Computed values

Within r2SCAN+rVV10, CsRbAs$_2$P (Fmmm) is found to have a volume of the conventional unit cell of 1424 Å³ and a number of formula units Z of 8. Sc$_2$ZrCo$_3$ (P4/mmm) was studied in HSE06 hybrid DFT, where its unit cell volume equals 99.84 Å³ and its number of atoms in the cell equals 6. Pb2TeS (P4/mmm) was studied in SevenNet-l3i5 (machine-learned potential), where its unit-cell volume equals 126.1 Å³ and its number of formula units Z equals 1. HfNbSiGe (P2$_1$/m) was studied in GGA-PBEsol, where its conventional cell volume equals 132.1 Å³ and its number of atoms in the cell equals 8. Ba2PbF6 (Immm) was studied in WC, where its cell volume V equals 337.6 Å³ and its number of atoms in the cell equals 18. Within AM05, Hf$_2$P$_2$Se (P$\bar{3}$m1) is found to have a cell volume V (Z = 1) of 98.25 Å³. Within vdW-DF-C09, simple cubic Ge is found to have a conventional cell volume (1 atom) of 19.84 Å³. Hf2TiIr2In3 (Amm2) was studied in r2SCAN meta-GGA, where its unit cell volume equals 304.6 Å³ and its number of formula units Z equals 2. Sc$_2$SnSe$_4$ (C2/m) was studied in GGA-PBEsol, where its unit cell volume (Z = 2) equals 359.3 Å³. Au2AgSn (P-6m2) was studied in GGA-PBEsol, where its unit cell volume equals 84.53 Å³ and its number of atoms in the cell equals 4. Sr$_2$BiSbO$_2$Te$_3$ (Cm) was studied in HSE06 hybrid DFT, where its cell volume V equals 504.4 Å³ and its number of atoms in the cell equals 18. ZrSi$_7$C$_8$ (P3m1) was studied in GFN1-xTB (tight binding), where its volume of the conventional unit cell (16 atoms) equals 191.5 Å³ and its volume per atom equals 11.97 Å³. Within BLYP, Sc$_3$Ni$_2$Zn (P4/mmm) is found to have a volume of the conventional unit cell (Z = 1) of 102.6 Å³ and a volume per atom of 17.09 Å³. YNbO$_4$ (P$\bar{1}$) was studied in SevenNet-0 (machine-learned potential), where its cell volume (Z = 4) equals 310.1 Å³. Fe$_2$Pt$_3$Al (C2/m) was studied in r2SCAN meta-GGA, where its conventional cell volume equals 168.4 Å³, its number of formula units Z equals 2 and its volume per atom equals 14.03 Å³. NaSb (P2$_1$/c) was studied in r2SCAN meta-GGA, where its conventional cell volume (Z = 8) equals 475.8 Å³ and its volume per atom equals 29.74 Å³. HfZr2Si2 (P3m1) was studied in MACE-MPA-0 (machine-learned potential), where its volume of the unit cell equals 215.3 Å³ and its number of formula units Z equals 2. BaCaGe (Pnma) was studied in r2SCAN meta-GGA, where its cell volume equals 400.0 Å³, its number of atoms in the cell equals 12 and its volume per atom equals 33.33 Å³. Within PET-OMat-S (machine-learned potential), Zr2TaCu3 (P4/mmm) is found to have a unit cell volume of 99.55 Å³ and a number of atoms in the cell of 6. Within r2SCAN meta-GGA, Ir is found to have a volume of the conventional unit cell of 56.97 Å³ and a number of atoms in the cell of 4. Within vdW-DF3-opt2, MgNb2C (Cm) is found to have a cell volume (8 atoms) of 126.8 Å³. Ga$_5$RuO$_4$ (P1) was studied in r2SCAN meta-GGA, where its unit cell volume (80 atoms) equals 924.8 Å³. Within GGA-PBEsol, CuNbO$_3$ (P$\bar{1}$) is found to have a unit cell volume (10 atoms) of 122.6 Å³. wurtzite BeTe was studied in RPBE, where its unit cell volume (Z = 2) equals 93.31 Å³. triclinic CuLi3B3O7 (P-1) was studied in r2SCAN meta-GGA, where its volume of the conventional unit cell (Z = 2) equals 270.5 Å³ and its volume per atom equals 9.660 Å³. Within r2SCAN+SOC, tetragonal Ag1 Cl5 Cs2 F1 Tl1 (I4mm, tetragonal) is found to have a unit cell volume (Z = 2) of 559.6 Å³. Within DFT-LDA, Ba$_2$Sr$_2$O$_3$ (Cmm2) is found to have a unit cell volume (Z = 2) of 381.0 Å³. Within GGA-PBEsol, FePtAu$_4$ (C2/m) is found to have a cell volume V (Z = 2) of 190.8 Å³. Ga$_3$Al$_2$N$_2$Sb$_3$ (Cm) was studied in r2SCAN meta-GGA, where its unit cell volume (20 atoms) equals 402.6 Å³ and its volume per atom equals 20.13 Å³. Fe$_4$Ni$_7$Zn (P$\bar{1}$) was studied in r2SCAN meta-GGA, where its unit cell volume equals 134.2 Å³ and its number of formula units Z equals 1. ordered CuSe$_{0.5}$S$_{1.5}$ (Pm) was studied in r2SCAN+rVV10, where its cell volume V (6 atoms) equals 101.6 Å³. W$_3$Cr$_3$B (Fd$\bar{3}$m) was studied in GGA-PBE, where its volume of the unit cell equals 1450 Å³ and its number of formula units Z equals 16.